Computed values

With r2SCAN, we obtain for a cubic PtGe2(331) slab (space group Fm-3m) a specific surface energy of 0.76 J/m^2.

With r2SCAN, we obtain for a monoclinic GdMoO4Cl(100) slab (space group C2/m) (terminated by O over Cl and Mo) a specific surface energy of 0.50 J/m^2.

Calculations on the (11-26) surface of MoF3 (space group R-3c) with r²SCAN+U yield a specific surface energy of 1.01 J/m^2.

Calculations on an orthorhombic LiBa2HgPSF2(210) slab (space group P2221) with r2SCAN yield a specific surface energy of 0.57 J/m^2.

Calculations on the (31-1) surface of DyBO3 (space group C2/c) with r2SCAN yield a specific surface energy of 0.96 J/m^2.

Calculations on a hexagonal Hf5CuBi3(11-20) slab (space group P63/mcm) with r2SCAN yield a specific surface energy of 1.11 J/m^2.

With r2SCAN, we obtain for an orthorhombic KCo2Te2(041) slab (space group Cmmm) a specific surface energy of 0.39 J/m^2.

Calculations on a B2 CoAl(111) slab with r2SCAN yield a specific surface energy of 2.61 J/m^2.